| crystal | symmetry | system | functional | remark | result |
|---|---|---|---|---|---|
| C12H13N3O2S | #2 | - | r²SCAN+rVV10 | - | energy separation ΔE to the next valence band 0.10 eV |
| MnTiB4 | #191 | - | r2SCAN meta-GGA | - | titanium 3d occupation number per atom 2.9; band center ε_3d − E_F of occupied Ti states -3.48 eV; manganese 3d occupation number per atom 5.7; band center ε_3d − E_F of occupied Mn states -3.22 eV; boron 2p occupation number per atom 2.6; band center ε_2p − E_F of occupied B states -5.73 eV |
| wurtzite GaN | P63mc | Al on Ga's site next to interstitial Be | HSE06 hybrid DFT | - | pairing energy (isolated defects minus complex) for Al_Ga^{0} + Be_i^{+2} -> (Al_Ga-Be_i)^{+2} 0.01 eV |
| ZrHfI4Cl2 | #5 | -2% (001) biaxial strain | rev-vdW-DF2 | - | V/N 33.2 Å³/atom |
| Cs3K2AgSb2 | R-3m | -3% biaxial strain in the (0001) plane | PET-OMAD-S (machine-learned potential) | - | E_strain 9.078 meV atom⁻¹; mean in-plane stress σ_∥ (positive = tensile) -1.304 GPa |
| AuAg2Ge | #216 | 197Au Mössbauer parameters | r2SCAN meta-GGA | - | ΔE_Q(Au) 0.00 mm/s |
| CrPSe3S | #12 | at a temperature of 300 K | r²SCAN+rVV10 | - | κ_L 5.2 W/m-K; lattice contribution to thermal conductivity in the isotopically pure limit 5.3 W/m-K; lattice thermal conductivity at a crystallite size of 100 nm 2.8 W/m-K; thermal diffusivity of the lattice 3.1 mm²/s; ρc_v 1.65 MJ/(m³ K); C_v-weighted anharmonic phonon linewidth as % of frequency 0.78 |
| FeNiPt2 | P4/mmm | - | r2SCAN meta-GGA | - | real dielectric function ε_1(633 nm) -3.9; dielectric loss factor ε″ at 633 nm wavelength 33 |
| Au5Zn4Bi | P4/mmm | - | r2SCAN meta-GGA | - | gold 5d occupation number per atom 9.8; band center ε_5d − E_F of occupied Au states -5.01 eV; zinc 3d occupation number per atom 10; band center ε_3d − E_F of occupied Zn states -7.93 eV; bismuth 6s occupation number per atom 1.9; band center ε_6s − E_F of occupied Bi states -11.09 eV |
| CdPo | F-43m | (100) surface | r²SCAN+rVV10 | - | specific surface energy 0.34 J/m² |
| monoclinic ZrO2 | - | Sc_Zr-F_i | PBE0 | Sc_Zr–F_i(0) can rearrange into a lower defect; the host may rearrange around Sc_Zr–F_i(0); Sc_Zr–F_i can rearrange into a lower defect | (0/-2) thermodynamic transition level above the valence band edge 1.86 eV |
| a-Al40O60 | - | point defect Te_Al | HSE06 hybrid DFT | this method missed its lab check; a learned potential made the glass; only 3 of 6 sites gave a value; often inside a band | standard deviation of the vertical +1 → +2 trap level above the valence band edge, taken over sites 0.15 eV |
| Sr2SnO8H8 | #14 | - | r²SCAN+rVV10 | - | stiffness matrix element C11 81.6 GPa; stiffness matrix element C12 60.3 GPa; stiffness matrix element C13 41.2 GPa; stiffness matrix element C22 74.7 GPa; stiffness matrix element C23 45.4 GPa; stiffness matrix element C33 87.8 GPa |
| AlRu5Mg2B2 | #127 | - | r2SCAN meta-GGA | - | minimum Ru–B interatomic distance 2.16 Å; minimum Ru–Al interatomic distance 2.56 Å; minimum Mg–B interatomic distance 2.62 Å |
| Al2In2NP3 | #38 | -1.5% (001) biaxial strain | GFN1-xTB (tight binding) | without LO-TO splitting | highest-frequency Γ mode without LO–TO splitting 403 1/cm |
| amorphous SiO2/largely crystalline HfO2 with a mixed oxide layer of 75% Sc and 25% Bi | - | - | r2SCAN meta-GGA | a learned potential made the glass | change in threshold voltage -0.292 V; extra thickness 2.372 Å; energy per cation relative to the crystalline oxide 0.053 eV |